Simulation summary

compound	symmetry	theory	total (electronic + ionic) dielectric constant
Na2TiGeO5	P4/nmm	r2SCAN	10.7